Simulation summary

HSE06 hybrid DFT gives arsenic replacing zinc (As_{Zn}) in perovskite ZnGeO₃ in Pnma (1 in 8) a ΔE_sub of 4.41 eV.